First-principles data

Calculations on Sc4S3 [Cmmm] with phonons alone in r²SCAN, at 300 K yield a mean free path of electrons at 300 K in r2SCAN, with any correction for spin-orbit coupling of 5.2 nm and a phonon-limited resistivity at 300 K of 47.00 μΩ cm.
Calculations on Ru2Al3 [I4/mmm] with phonons alone in r²SCAN, at 300 K yield a mean free path of electrons at 300 K in r2SCAN, with any correction for spin-orbit coupling of 22.3 nm and a phonon-limited resistivity at 300 K in r2SCAN, with any correction for spin-orbit coupling of 8.39 μΩ cm.